Simulation summary

r²SCAN predicts that LaPtPO (P4/nmm, no. 129) has a reflectance (450 nm) of 40 %, a reflectance (550 nm) of 25 %, a reflectance (633 nm) of 12 % and a reflectance (650 nm) of 14 %. r²SCAN gives Ag8Zn (I4/mmm) a reflectance (450 nm) of 91 %, a reflectance (550 nm) of 95 %, a reflectance (633 nm) of 96 % and a reflectance (650 nm) of 96 %. r²SCAN gives Nb4As3 (Cmcm) a reflectance (450 nm) of 49 %, a reflectance (550 nm) of 52 %, a reflectance (633 nm) of 54 % and a reflectance (650 nm) of 54 %. r²SCAN predicts that Sc3Au2In (P4/mmm, no. 123) has a reflectance (450 nm) of 42 %, a reflectance (550 nm) of 44 %, a reflectance (633 nm) of 48 % and a reflectance (650 nm) of 49 %. r²SCAN predicts that VW8 (I4/mmm, no. 139) has a reflectance (450 nm) of 52 %, a reflectance (550 nm) of 54 %, a reflectance (633 nm) of 59 % and a reflectance (650 nm) of 59 %.